Calculated properties

r²SCAN run on SrTi4(AsO4)6 in R-3, no. 148 finished: Cv (T = 50 K) = 105 J/(mol K), Cv (T = 100 K) = 262 J/(mol K), Cv (T = 200 K) = 494 J/(mol K), Cv (T = 298 K) = 626 J/(mol K), Cv (T = 600 K) = 784 J/(mol K), Cv (T = 1000 K) = 836 J/(mol K)
r²SCAN+rVV10 run on Cu2Sb2Se5 in C2/m, no. 12 finished: energy above the convex hull = 77 meV atom⁻¹, cohesion energy = 3.21 eV per atom, electronic density of states at the Fermi level N(EF) = 0.53 per eV per atom, bare linear specific-heat coefficient γb = 11.16 mJ/(mol K²), crystallographic density Dx = 5.75 g/cm³, E_form (SOC) = -0.164 eV per atom
r²SCAN run on NiPdGe in P4/nmm finished: 50 K vibrational entropy = 9.0 J/(mol K), 100 K vibrational entropy = 31.8 J/(mol K), 200 K vibrational entropy = 71.1 J/(mol K), 298 K vibrational entropy = 98.1 J/(mol K), 600 K vibrational entropy = 148.5 J/(mol K), 1000 K vibrational entropy = 186.3 J/(mol K)
r²SCAN+rVV10 run on Zn2SiTe4 in I-42m, no. 121 finished: 50 K vibrational entropy = 47.6 J/(mol K), 100 K vibrational entropy = 115.5 J/(mol K), 200 K vibrational entropy = 212.8 J/(mol K), 298 K vibrational entropy = 277.2 J/(mol K), 600 K vibrational entropy = 395.5 J/(mol K), 1000 K vibrational entropy = 483.7 J/(mol K)
harmonic phonons (r²SCAN+U+rVV10, with PBEsol+U's Born charges) run on Mn5O8 in C2/m, no. 12 finished: upper limit over lower limit of the lowest-frequency gap in the r2SCAN+U phonon spectrum (set to 1 without a gap) = 1, E_ZPE (r²SCAN+U) = 75.0 meV atom⁻¹, vibrational entropy at 298 K (r2SCAN+U) = 202 J/(mol K), r2SCAN+U harmonic constant-volume heat capacity at 298 K = 234 J/(mol K)
PBEsol+DMFT run on LaCoGeN in P4/nmm, no. 129 finished: Sommerfeld parameter γ = 4.920 mJ/(mol K²)
r²SCAN run on CoIr2Pd in R-3m, no. 166 finished: energy above the convex hull = 71 meV atom⁻¹, cohesion energy = 5.71 eV per atom, electronic density of states at the Fermi level N(EF) = 1.22 per eV per atom, bare linear specific-heat coefficient γb = 11.52 mJ/(mol K²), crystallographic density Dx = 16.68 g/cm³, E_form (SOC) = 0.050 eV per atom
r²SCAN run on Y2Au2Ga3 in C2/m, no. 12 finished: energy above the convex hull = 69 meV atom⁻¹, cohesion energy = 4.11 eV per atom, electronic density of states at the Fermi level N(EF) = 0.30 per eV per atom, bare linear specific-heat coefficient γb = 4.97 mJ/(mol K²), crystallographic density Dx = 9.32 g/cm³, E_form (SOC) = -0.762 eV per atom
r²SCAN run on Hf2TiPd in P4/mmm, no. 123 finished: energy above the convex hull = 41 meV atom⁻¹, cohesion energy = 5.72 eV per atom, electronic density of states at the Fermi level N(EF) = 0.74 per eV per atom, bare linear specific-heat coefficient γb = 6.96 mJ/(mol K²), crystallographic density Dx = 11.26 g/cm³, E_form (SOC) = -0.351 eV per atom
r²SCAN run on Eu2NiH6 in I4/mmm, no. 139 finished: energy above the convex hull = 0.0 meV atom⁻¹, cohesion energy = 3.14 eV per atom, electronic density of states at the Fermi level N(EF) = 0.56 per eV per atom, bare linear specific-heat coefficient γb = 11.88 mJ/(mol K²), crystallographic density Dx = 6.84 g/cm³
PBEsol+DMFT run on CoNi2Zn in I4/mmm, no. 139 finished: Sommerfeld parameter γ = 134.44 mJ/(mol K²)
PBEsol+DMFT run on TiAl3, slab cut parallel to the (111) plane, roughly 11 Å in thickness, outermost Al sites occupied by Pt finished: Sommerfeld parameter γ = 6.000 mJ/(mol K²)
r²SCAN run on TiNbMoAl in P4mm finished: energy above the convex hull = 17 meV atom⁻¹, cohesion energy = 5.40 eV per atom, electronic density of states at the Fermi level N(EF) = 0.40 per eV per atom, bare linear specific-heat coefficient γb = 3.76 mJ/(mol K²), crystallographic density Dx = 6.67 g/cm³; vs measured: TiNbMoAl (bcc, Im-3m): density = 6.5 g/cm³
PBEsol+DMFT run on VSb2 in I4/mcm, on the lattice of FeSb2 finished: Sommerfeld parameter γ = 11.340 mJ/(mol K²)
PBEsol+DMFT run on Sc6RuTe2 in P-62m, no. 189, [1-100] axis strained uniaxially by -0.75% finished: Sommerfeld parameter γ = 26.307 mJ/(mol K²)
r²SCAN run on Au4GeBi2 in P21/m, no. 11 finished: energy above the convex hull = 66 meV atom⁻¹, cohesion energy = 3.10 eV per atom, electronic density of states at the Fermi level N(EF) = 0.36 per eV per atom, bare linear specific-heat coefficient γb = 5.88 mJ/(mol K²), crystallographic density Dx = 13.21 g/cm³, E_form (SOC) = 0.082 eV per atom